1. La3ZnSi2 in Pnma: r2SCAN meta-GGA Si 3p orbital occupancy per atom 3.2, mean energy of the filled silicon 3p states measured from the Fermi level -1.86 eV
2. Sc5Al2Bi in #140: r2SCAN meta-GGA Bi 6p orbital occupancy per atom 3.9, mean energy of the filled bismuth 6p states measured from the Fermi level -3.38 eV